Computed values

[PBE] Cs2 O2 S1 Sn1 (No. 63): unit cell volume (Z = 4) = 623.0 Å³
[r2SCAN] Co1 Ge1 Se3 (No. 132): unit cell volume = 502.0 Å³, number of formula units Z = 4
[PBE+D3(BJ)] InTe (P63/mmc): unit cell volume (8 atoms) = 282.2 Å³, volume per atom = 35.27 Å³
[r2SCAN] Ca1 Ga2 Pd1 Zn1 (No. 119): unit cell volume = 188.4 Å³, number of formula units Z = 2
[vdW-DF2] roquesite (CuInS2): unit cell volume (Z = 4) = 380.9 Å³, volume per atom = 23.81 Å³
[r²SCAN+U] Ga1 Nb1 O4 (No. 8): unit cell volume = 304.3 Å³, number of formula units Z = 4
[PBEsol] In2 O6 Pb3 (No. 139): unit cell volume (22 atoms) = 349.4 Å³
[MACE-MPA-0 (machine-learned potential)] Cd2Ga2O5 (R3m): unit cell volume (hexagonal axes) = 354.7 Å³, number of formula units Z = 3
[r2SCAN] Bi1 O9 Pb2 Sc1 Sn2 (No. 65): unit cell volume = 406.5 Å³, number of formula units Z = 2
[rSCAN] Mo1 Ta1 Ti1 W1 (No. 47): unit cell volume (4 atoms) = 64.93 Å³, volume per atom = 16.23 Å³
[r2SCAN] Nb4 Ta3 Ti1 (No. 123): unit cell volume = 143.8 Å³, number of formula units Z = 1
[PBEsol] Al1 Bi1 Ca2 O6 (No. 225): unit cell volume = 481.8 Å³, number of formula units Z = 4